a-ZrO2 with a crystalline MoRu metal gate, with 2 interfacial O atoms per nm² / r2SCAN with HSE06 band edges (remark: a learned potential made the glass; doubtful) / hole barrier: 3.633 eV
a-ZrO2 with a largely disordered TlV metal gate, with 7 interfacial O atoms per nm² / r2SCAN with HSE06 band edges (remark: a learned potential made the glass; doubtful) / hole barrier: 3.512 eV
a-HfO2 with a crystalline Hf3AlC4 metal gate, with 2 interfacial O atoms per nm² / r2SCAN with HSE06 band edges (remark: a learned potential made the glass; doubtful) / hole barrier: 4.405 eV
a-Al2O3 with a Zn3Ni metal gate / r2SCAN with HSE06 band edges (remark: a learned potential made the glass; doubtful) / hole barrier: 4.661 eV